Calculated properties

Q: What does r2SCAN+SOC give for MoFe5Pt6 (Immm, no. 71)?
A: The magnetic hardness parameter κ is 0.97, the upper limit of the energy product is 236 kJ/m³ and the spin-only magnetisation is 1.09 T.